First-principles data

| formula | space group | case | method | remark | result |
|---|---|---|---|---|---|
| PdBa2H4 | Pnma | positive charge carriers (holes) | r2SCAN+SOC | - | peak τ-scaled power factor σS²/τ at 300 K 14 ×10¹⁰ W/(m K² s); peak τ-scaled power factor σS²/τ at 600 K 23 ×10¹⁰ W/(m K² s); peak τ-scaled power factor σS²/τ at 900 K 26 ×10¹⁰ W/(m K² s) |
| Cs2Se3 | Cmc2_1 | CB electrons | r2SCAN+SOC | The undoped crystal's own electrons and holes change the coefficient by 10 μV/K or more up to 10¹⁸ per cm³ at 900 K, and the second set's often at heavier doping and lower temperature too. Those values hang on the gap, and on giving electrons and holes the same relaxation time. r2SCAN usually makes a gap too narrow. HSE06 gives these bands a gap of 1.63 eV | peak τ-scaled power factor σS²/τ at 300 K 5.4 ×10¹⁰ W/(m K² s); peak τ-scaled power factor σS²/τ at 600 K 14 ×10¹⁰ W/(m K² s); peak τ-scaled power factor σS²/τ at 900 K 23 ×10¹⁰ W/(m K² s) |
| SrSi2-type barium silicide | - | positive charge carriers (holes) | r2SCAN+SOC | The undoped crystal's own electrons and holes change the coefficient by 10 μV/K or more up to 10¹⁸ per cm³ at 300 K, up to 10²⁰ at 600 K and up to 10²⁰ at 900 K, and the second set's often at heavier doping and lower temperature too. Those values hang on the gap, and on giving electrons and holes the same relaxation time. r2SCAN usually makes a gap too narrow. HSE06 gives these bands a gap of 0.36 eV | peak τ-scaled power factor σS²/τ at 300 K 12 ×10¹⁰ W/(m K² s); peak τ-scaled power factor σS²/τ at 600 K 27 ×10¹⁰ W/(m K² s); peak τ-scaled power factor σS²/τ at 900 K 34 ×10¹⁰ W/(m K² s) |
| Ca2Bi2O2Se3 | C2/m | holes | r2SCAN+SOC | The undoped crystal's own electrons and holes change the coefficient by 10 μV/K or more up to 10¹⁸ per cm³ at 900 K, and the second set's often at heavier doping and lower temperature too. Those values hang on the gap, and on giving electrons and holes the same relaxation time. r2SCAN usually makes a gap too narrow. HSE06 gives these bands a gap of 0.97 eV | peak τ-scaled power factor σS²/τ at 300 K 6.8 ×10¹⁰ W/(m K² s); peak τ-scaled power factor σS²/τ at 600 K 22 ×10¹⁰ W/(m K² s); peak τ-scaled power factor σS²/τ at 900 K 40 ×10¹⁰ W/(m K² s) |
| BiSb3Te6 | Cm | CB electrons | r2SCAN+SOC | The undoped crystal's own electrons and holes change the coefficient by 10 μV/K or more up to 10¹⁸ per cm³ at 300 K, up to 10¹⁹ at 600 K and up to 10²⁰ at 900 K, and the second set's often at heavier doping and lower temperature too. Those values, of which some even have their sign reversed, hang on the gap, and on giving electrons and holes the same relaxation time. r2SCAN usually makes a gap too narrow. HSE06 gives these bands a gap of 0.12 eV | peak τ-scaled power factor σS²/τ at 300 K 6.8 ×10¹⁰ W/(m K² s); peak τ-scaled power factor σS²/τ at 600 K 18 ×10¹⁰ W/(m K² s); peak τ-scaled power factor σS²/τ at 900 K 30 ×10¹⁰ W/(m K² s) |
| monoclinic terbium oxide hydroxide | - | CB electrons | r2SCAN+SOC | - | maximum power factor divided by relaxation time at 300 K with a Seebeck coefficient magnitude of at least 100 μV/K 2.8 ×10¹⁰ W/(m K² s); maximum power factor divided by relaxation time at 600 K with a Seebeck coefficient magnitude of at least 100 μV/K 7.8 ×10¹⁰ W/(m K² s) |
| ZrP2Se6 | R3 | positive charge carriers (holes) | r2SCAN+SOC | - | peak τ-scaled power factor σS²/τ at 300 K 14 ×10¹⁰ W/(m K² s); peak τ-scaled power factor σS²/τ at 600 K 21 ×10¹⁰ W/(m K² s); peak τ-scaled power factor σS²/τ at 900 K 23 ×10¹⁰ W/(m K² s) |
| CdZn4Te4Se | Imm2 | electrons | r2SCAN+SOC | - | peak τ-scaled power factor σS²/τ at 300 K 1.3 ×10¹⁰ W/(m K² s); peak τ-scaled power factor σS²/τ at 600 K 4.5 ×10¹⁰ W/(m K² s); peak τ-scaled power factor σS²/τ at 900 K 12 ×10¹⁰ W/(m K² s) |
| AgCuS | Cmcm | holes | HSE06+SOC | - | maximum power factor divided by relaxation time at 300 K with a Seebeck coefficient magnitude of at least 100 μV/K 4.4 ×10¹⁰ W/(m K² s); maximum power factor divided by relaxation time at 600 K with a Seebeck coefficient magnitude of at least 100 μV/K 23 ×10¹⁰ W/(m K² s) |
| TiMg6O8 | Fm-3m | CB electrons | r2SCAN+SOC | - | peak τ-scaled power factor σS²/τ at 300 K 24 ×10¹⁰ W/(m K² s); peak τ-scaled power factor σS²/τ at 600 K 26 ×10¹⁰ W/(m K² s); peak τ-scaled power factor σS²/τ at 900 K 23 ×10¹⁰ W/(m K² s) |
| BiTeO4 | Cc | holes | HSE06+SOC | - | peak τ-scaled power factor σS²/τ at 300 K 16 ×10¹⁰ W/(m K² s); peak τ-scaled power factor σS²/τ at 600 K 21 ×10¹⁰ W/(m K² s); peak τ-scaled power factor σS²/τ at 900 K 24 ×10¹⁰ W/(m K² s) |
| BaZn3V2O8(OH)2 | R-3m | holes | HSE06+SOC | - | peak τ-scaled power factor σS²/τ at 300 K 14 ×10¹⁰ W/(m K² s); peak τ-scaled power factor σS²/τ at 600 K 28 ×10¹⁰ W/(m K² s); peak τ-scaled power factor σS²/τ at 900 K 36 ×10¹⁰ W/(m K² s) |
| Au3Rb3Sb2 | R-3m | CB electrons | r2SCAN+SOC | - | peak τ-scaled power factor σS²/τ at 300 K 10 ×10¹⁰ W/(m K² s); peak τ-scaled power factor σS²/τ at 600 K 30 ×10¹⁰ W/(m K² s); peak τ-scaled power factor σS²/τ at 900 K 50 ×10¹⁰ W/(m K² s) |
| double perovskite calcium magnesium tungstate | - | CB electrons | HSE06+SOC | - | peak τ-scaled power factor σS²/τ at 300 K 11 ×10¹⁰ W/(m K² s); peak τ-scaled power factor σS²/τ at 600 K 21 ×10¹⁰ W/(m K² s); peak τ-scaled power factor σS²/τ at 900 K 24 ×10¹⁰ W/(m K² s) |
| VSnAgO5 | C2/c | CB electrons | HSE06+SOC | - | peak τ-scaled power factor σS²/τ at 300 K 4.7 ×10¹⁰ W/(m K² s); peak τ-scaled power factor σS²/τ at 600 K 13 ×10¹⁰ W/(m K² s); peak τ-scaled power factor σS²/τ at 900 K 20 ×10¹⁰ W/(m K² s) |
| BeHg3Te4 | I-42m | positive charge carriers (holes) | r2SCAN+SOC | The undoped crystal's own electrons and holes change the coefficient by 10 μV/K or more up to 10¹⁹ per cm³ at 600 K and up to 10¹⁹ at 900 K, and the second set's often at heavier doping and lower temperature too. Those values, of which some even have their sign reversed, hang on the gap, and on giving electrons and holes the same relaxation time. r2SCAN usually makes a gap too narrow. HSE06 gives these bands a gap of 0.60 eV | peak τ-scaled power factor σS²/τ at 300 K 4.8 ×10¹⁰ W/(m K² s); peak τ-scaled power factor σS²/τ at 600 K 14 ×10¹⁰ W/(m K² s); peak τ-scaled power factor σS²/τ at 900 K 26 ×10¹⁰ W/(m K² s) |
| Sb2Se3 | Fdd2 | electrons | HSE06+SOC | - | maximum power factor divided by relaxation time at 300 K with a Seebeck coefficient magnitude of at least 100 μV/K 3.3 ×10¹⁰ W/(m K² s); maximum power factor divided by relaxation time at 600 K with a Seebeck coefficient magnitude of at least 100 μV/K 32 ×10¹⁰ W/(m K² s) |
| HgMgSi2P4 | I-4 | positive charge carriers (holes) | r2SCAN+SOC | - | peak τ-scaled power factor σS²/τ at 300 K 44 ×10¹⁰ W/(m K² s); peak τ-scaled power factor σS²/τ at 600 K 71 ×10¹⁰ W/(m K² s); peak τ-scaled power factor σS²/τ at 900 K 78 ×10¹⁰ W/(m K² s) |
| AsTeSe3 | P2_1/m | positive charge carriers (holes) | HSE06+SOC | - | peak τ-scaled power factor σS²/τ at 300 K 0.043 ×10¹⁰ W/(m K² s); peak τ-scaled power factor σS²/τ at 600 K 0.15 ×10¹⁰ W/(m K² s); peak τ-scaled power factor σS²/τ at 900 K 0.24 ×10¹⁰ W/(m K² s) |
| AgBaP | P6_3/mmc | CB electrons | r2SCAN+SOC | The undoped crystal's own electrons and holes change the coefficient by 10 μV/K or more up to 10¹⁹ per cm³ at 600 K and up to 10²⁰ at 900 K, and the second set's often at heavier doping and lower temperature too. Those values, of which some even have their sign reversed, hang on the gap, and on giving electrons and holes the same relaxation time. r2SCAN usually makes a gap too narrow. HSE06 gives these bands a gap of 0.74 eV | peak τ-scaled power factor σS²/τ at 300 K 15 ×10¹⁰ W/(m K² s); peak τ-scaled power factor σS²/τ at 600 K 48 ×10¹⁰ W/(m K² s); peak τ-scaled power factor σS²/τ at 900 K 82 ×10¹⁰ W/(m K² s) |
| TlBSe3 | Cc | positive charge carriers (holes) | HSE06+SOC | - | peak τ-scaled power factor σS²/τ at 300 K 5.5 ×10¹⁰ W/(m K² s); peak τ-scaled power factor σS²/τ at 600 K 14 ×10¹⁰ W/(m K² s); peak τ-scaled power factor σS²/τ at 900 K 21 ×10¹⁰ W/(m K² s) |
| BeAlSiO4(OH) | P21/c | holes | HSE06+SOC | - | peak τ-scaled power factor σS²/τ at 300 K 17 ×10¹⁰ W/(m K² s); peak τ-scaled power factor σS²/τ at 600 K 26 ×10¹⁰ W/(m K² s); peak τ-scaled power factor σS²/τ at 900 K 29 ×10¹⁰ W/(m K² s) |
| Mo2ZnO7 | P2_1 | positive charge carriers (holes) | r2SCAN+SOC | - | peak τ-scaled power factor σS²/τ at 300 K 11 ×10¹⁰ W/(m K² s); peak τ-scaled power factor σS²/τ at 600 K 17 ×10¹⁰ W/(m K² s); peak τ-scaled power factor σS²/τ at 900 K 17 ×10¹⁰ W/(m K² s) |
| barium indium oxide (Ba2In2O5) | P4/mmm | positive charge carriers (holes) | HSE06+SOC | - | peak τ-scaled power factor σS²/τ at 300 K 14 ×10¹⁰ W/(m K² s); peak τ-scaled power factor σS²/τ at 600 K 30 ×10¹⁰ W/(m K² s); peak τ-scaled power factor σS²/τ at 900 K 48 ×10¹⁰ W/(m K² s) |